1. NbOF3 (Cmcm): DFT-r2SCAN volume of the unit cell (20 atoms) 266.2 Å³, volume per atom 13.31 Å³
2. Mg4Te3Se (P63mc): DFT-PBEsol volume of the conventional unit cell (16 atoms) 503.1 Å³, volume per atom 31.44 Å³
3. Al3CuSr (#42): r2SCAN+SOC unit-cell volume (20 atoms) 404.7 Å³, volume per atom 20.24 Å³
4. Zn3Ni2Pd (#123): SevenNet-l3i5 (machine-learned potential) volume of the conventional unit cell (Z = 1) 77.36 Å³
5. zincblende AlAs: GFN1-xTB (tight binding) cell volume (8 atoms) 173.7 Å³
6. Y2Au3Al4Si2 (Cmmm): DFT-r2SCAN volume of the conventional unit cell 418.0 Å³, number of formula units Z 2
7. GeSi5 (#44): PET-OMat-S (machine-learned potential) volume of the unit cell (Z = 2) 250.6 Å³
8. VBa2SeS3 (#4): DFT-r2SCAN cell volume 397.1 Å³, number of atoms in the cell 14
9. HfGeSi2S8 (P3m1): DFT-PBE unit cell volume 507.1 Å³, number of formula units Z 1, volume per atom 42.26 Å³
10. TiYLaO5 (#62): DFT-r2SCAN unit cell volume 461.4 Å³, number of atoms in the cell 32
11. Sn4GeSe6 (#9): r2SCAN+rVV10 unit-cell volume 1344 Å³, number of atoms in the cell 44, volume per atom 30.54 Å³
12. PdFe4W (#216): DFT-r2SCAN conventional cell volume 304.3 Å³, number of formula units Z 4
13. ZrY4P5 (#139): DFT-r2SCAN unit cell volume (Z = 2) 437.6 Å³
14. PdAsP (#198): DFT-r2SCAN unit cell volume (Z = 4) 203.8 Å³, volume per atom 16.98 Å³
15. Al5C3N (#194): DFT-PBE unit cell volume (18 atoms) 203.6 Å³
16. Al5Cu2RuAgNi (#8): PET-OMat-S (machine-learned potential) unit-cell volume 293.6 Å³, number of atoms in the cell 20
17. Pt2WMg (#123): r2SCAN+D3(BJ)-ATM cell volume 61.29 Å³, number of formula units Z 1, volume per atom 15.32 Å³
18. TiTaMo2 (Pmmm): r2SCAN+SOC conventional cell volume 65.00 Å³, number of atoms in the cell 4, volume per atom 16.25 Å³
19. AlInNb4C2 (#187): DFT-r2SCAN cell volume 121.5 Å³, number of atoms in the cell 8
20. Cs2MgFeC6N6 (#225): r2SCAN+rVV10 unit-cell volume (64 atoms) 1104 Å³
21. Al3CuCo2 (#65): r2SCAN+rVV10 cell volume (Z = 2) 140.5 Å³
22. Pt3AuAl8 (Pm-3m): rMS-RPBEl unit cell volume 211.0 Å³, number of atoms in the cell 12
23. Si3P4 (#227): DFT-r2SCAN unit cell volume 955.7 Å³, number of formula units Z 8
24. B2 RuHf: DFT-PBEsol volume of the unit cell (Z = 1) 33.03 Å³, volume per atom 16.52 Å³
25. Mg2AsN3 (#44): DFT-r2SCAN conventional cell volume (Z = 2) 144.6 Å³
26. RhCa2 (#225): DFT-PBEsol cell volume V (Z = 4) 316.8 Å³
27. Co2Ba2OSe2F2 (#139): DFT-r2SCAN volume of the unit cell (Z = 2) 336.1 Å³
28. PaCsO3 (#194): DFT-r2SCAN volume of the conventional unit cell (Z = 4) 404.0 Å³
29. Zr2ScMgN (#123): r2SCAN+SOC volume of the conventional unit cell 91.60 Å³, number of atoms in the cell 5
30. Ti2MnI6 (#162): r2SCAN+U+rVV10 unit cell volume 309.0 Å³, number of atoms in the cell 9, volume per atom 34.33 Å³
31. Na6Cu9(PO4)8 (P-1): r2SCAN+U conventional cell volume (Z = 1) 625.9 Å³, volume per atom 11.38 Å³
32. CsAgI2 (C2/c): DFT-r2SCAN unit cell volume 2918 Å³, number of atoms in the cell 64